Simulation summary

1. Fe3C-type Pt3Si: DFT-r2SCAN volume of the unit cell 237.3 Å³, number of atoms in the cell 16
2. Bi4(P2S6)3 (P21/c): r²SCAN+rVV10 volume of the unit cell 1334 Å³, number of formula units Z 2, volume per atom 23.82 Å³
3. α-Sr: DFT-PBEsol volume of the unit cell (4 atoms) 207.3 Å³, volume per atom 51.83 Å³
4. cubic BaZrO3 (Pm-3m): PW91 volume of the unit cell (Z = 1) 75.89 Å³, volume per atom 15.18 Å³
5. PdUSe6 (P-1): r²SCAN+rVV10 volume of the unit cell 197.4 Å³, number of formula units Z 1
6. ordered Rb0.5K0.5TlBr0.5Cl1.5 (Pm): DFT-HSE06 volume of the unit cell (8 atoms) 285.8 Å³
7. SBr2 (Cc): rev-vdW-DF2 volume of the unit cell (12 atoms) 352.3 Å³
8. Ti8ON3 (C2/m): r²SCAN+rVV10 volume of the unit cell 292.6 Å³, number of formula units Z 2, volume per atom 12.19 Å³
9. CaGaSnH (P3m1): PET-OMAD-S (machine-learned potential) volume of the unit cell 77.90 Å³, number of atoms in the cell 4
10. Ge9Sn (Cm): DFT (LDA) volume of the unit cell 468.7 Å³, number of formula units Z 2
11. ordered LiAl0.5Ga0.5Se2 (P-42m): PET-MAD-S 1.6 (machine-learned potential) volume of the unit cell (8 atoms) 184.2 Å³, volume per atom 23.02 Å³
12. Cd2NiWO6 (R-3): r²SCAN+U volume of the unit cell (hexagonal axes) 344.1 Å³, number of atoms in the cell 30
13. SrCaCdAs2 (Cmc21): DFT-HSE06 volume of the unit cell (Z = 4) 538.2 Å³
14. Cd4TeSe3 (I-42m): DFT-HSE06 volume of the unit cell 487.0 Å³, number of formula units Z 2
15. zinc-blende InAs (F-43m): PBEsol+D3 volume of the unit cell 224.3 Å³, number of formula units Z 4
16. Co3Cu4Al5 (Cmm2): SevenNet-0 (machine-learned potential) volume of the unit cell (24 atoms) 318.5 Å³, volume per atom 13.27 Å³